Calculated properties

At the DFT-r2SCAN level, Co₅Ta₄ in I4/mmm shows an energy above hull of 127 meV/atom, a cohesive energy of 6.22 eV/atom, a states at Fermi level of 0.44 per eV per atom, an unenhanced Sommerfeld coefficient of 9.36 mJ/(mol K²), a density of 13.62 g/cm³ and a formation energy with spin-orbit coupling of -0.064 eV/atom.

According to r²SCAN+rVV10, Y4S3 in R-3m has an energy above hull of 19 meV/atom, a cohesive energy of 5.77 eV/atom, a states at Fermi level of 0.36 per eV per atom, an unenhanced Sommerfeld coefficient of 6.02 mJ/(mol K²) and a density of 4.65 g/cm³.